Calculated properties

TPSS predicts that RuTaSc (No. 47) (remark: doubtful: it includes the strain energy of another functional's geometry) has a formation energy per atom of -0.29 eV per atom.

DFT-PBEsol predicts that La4SnGe3 (Cm) has a formation energy per atom of -0.84 eV per atom.

DFT-PBEsol gives Nb2HfSi6 (No. 21) a formation energy per atom of -0.65 eV per atom.

SCAN gives HfIr2Zn (Fm-3m) a formation energy per atom of -0.83 eV per atom.

DFT-PBEsol predicts that TaV3Pd4 (Pmm2) has a formation energy per atom of -0.23 eV per atom.

DFT-r2SCAN predicts that ScAg3Au (Cm) has a formation energy per atom of -0.33 eV per atom.

DFT-r2SCAN gives CdCa3O4 (No. 139) a formation energy per atom of -2.74 eV per atom.

r2SCAN+U+rVV10 predicts that VTl2RbCl5 (No. 71) has a formation energy per atom of -1.55 eV per atom.

DFT (LDA) predicts that MnCo2PtNi4 (P4/mmm) has a formation energy per atom of 0.01 eV per atom.

DFT-HSE06 gives Ga24In7SbO48 (No. 1) a formation energy per atom of -1.84 eV per atom.

DFT-r2SCAN gives Y2S2Te (P-3m1) a formation energy per atom of -2.18 eV per atom.

DFT-PBEsol predicts that Pt2Mo-type Ni2V (No. 71) has a formation energy per atom of -0.26 eV per atom.

r2SCAN+rVV10 predicts that C19H17ClO2 (P-1) has a formation energy per atom of -0.12 eV per atom.

r2SCAN+rVV10 gives Ca4PI5 (No. 12) a formation energy per atom of -1.78 eV per atom.

DFT-r2SCAN gives AlZnCuAgSe4 (No. 82) a formation energy per atom of -0.59 eV per atom.

DFT-r2SCAN gives Zn4LiP3 (No. 166) a formation energy per atom of -0.39 eV per atom.